- CaRbCO3F (P-6m2, hexagonal): r²SCAN+D3(BJ) cell volume (Z = 1) 103.4 Å³